Computed values

r2SCAN meta-GGA run on FeCoPd4 (P4/mmm, No. 123) finished: G = 65.4 GPa, elastic modulus (E) = 174 GPa, Poisson's ratio ν = 0.33, density = 10.7 g/cm³, bulk modulus under hydrostatic loading = 174 GPa, universal elastic anisotropy (AU) = 0.94
r²SCAN with HSE06 band edges run on Cu2HgSiSe3S (Cm), P on Si's site finished: (+/0) thermodynamic transition level above the valence band edge = 1.07 eV, (+/0) thermodynamic transition level below the conduction band edge = 0.01 eV
r2SCAN meta-GGA run on CuAu6In (Amm2, No. 38) finished: electronic density of states N(EF) with SO coupling = 0.30 per eV per atom
PET-OMAD-S (machine-learned potential) run on ordered Cd0.25Hg0.75Te (I-42m, No. 121), biaxially strained by +1% in the (100) plane finished: strain energy Es = 0.605 meV per atom, average in-plane stress (tensile positive) = 0.270 GPa
r2SCAN meta-GGA run on Sr2GaGe3 (Cm, No. 8) finished: volume-normalized absorption cross section of a small nanosphere in water (400–700 nm) = 9.3 μm²/μm³, volume-normalized absorption cross section of a small nanosphere in water (700–1350 nm) = 6.7 μm²/μm³
r2SCAN meta-GGA run on ScNi9Al2 (P4/mmm) (remark: metallic, and in good metals electrons carry most of the heat) finished: bulk-to-shear modulus ratio = 2.01, speed of longitudinal sound waves = 6.40 km/s, vt = 3.50 km/s, vm = 3.90 km/s, ΘD = 516 K, lower limit of lattice thermal conductivity = 1.5 W m⁻¹ K⁻¹
r²SCAN+D3(BJ) run on As4O2SeS3 (P1) finished: formation energy per atom = -0.51 eV per atom
r2SCAN meta-GGA run on Mn5Co (Cmmm, No. 65) finished: formation energy per atom = -0.06 eV per atom
r2SCAN meta-GGA run on Ni2PdSb6 (P-31m, No. 162) finished: 3d orbital population per Ni atom (occupied states) = 8.9, occupied Ni 3d band center relative to the Fermi level = -2.60 eV, 4d orbital population per Pd atom (occupied states) = 9.2, occupied Pd 4d band center relative to the Fermi level = -3.80 eV, 5s orbital population per Sb atom (occupied states) = 1.7, occupied Sb 5s band center relative to the Fermi level = -9.42 eV
DFT-LDA run on ThPH (P63/mmc), (10-12) surface finished: surface energy per unit area = 1.56 J/m^2
r2SCAN meta-GGA run on Ca3Rh3Si2 (Pnma, No. 62) finished: Ca 3d PDOS at EF (states/eV/Ca atom) = 0.24, Rh 4d PDOS at EF (states/eV/Rh atom) = 0.44, Si 3p PDOS at EF (states/eV/Si atom) = 0.49
the study of doping limits (r²SCAN, against HSE06's band edges) run on hafnium tungstate (P2/c, No. 13) finished: p-type doping limit relative to the valence band maximum = 2.30 eV